{"formula": "triclinic Ga₂MgS₃Se", "sg": "P1", "xc": "DFT (PBEsol)", "hole mass (harmonic mean over directions) [m_e]": 0.581}
{"formula": "monoclinic Ga₂K₂As₃", "sg": "P2₁/c", "case": "+2.25% [100] uniaxial strain, lateral dimensions fixed", "xc": "GAM", "hole mass (harmonic mean over directions) [m_e]": 0.388}